[PBEsol, harmonic] PbThF6 in P-6, element: Th: ratio of upper to lower edge frequency of the lowest phonon band gap (PBEsol, 1 if no gap) = 1.02, zero-point vibrational energy calculated with PBEsol = 40.1 meV/atom, vibrational contribution to the entropy at T = 298 K from DFT-PBEsol = 236.8 J/(mol K), harmonic Cv(298 K) from PBEsol = 179.2 J/(mol K), PBEsol thorium phonon band center = 127 cm⁻¹, DFT-PBEsol per-axis ⟨u²⟩^(1/2) of Th at T = 298 K = 0.101 Å
[PBEsol, harmonic] BaCu₄Li₅ in P6mm, No. 183, element: Ba: ratio of upper to lower edge frequency of the lowest phonon band gap (PBEsol, 1 if no gap) = 1, zero-point vibrational energy calculated with PBEsol = 37.8 meV/atom, vibrational contribution to the entropy at T = 298 K from DFT-PBEsol = 317 J/(mol K), harmonic Cv(298 K) from PBEsol = 226 J/(mol K), PBEsol barium phonon band center = 50 cm⁻¹, DFT-PBEsol per-axis ⟨u²⟩^(1/2) of Ba at T = 298 K = 0.165 Å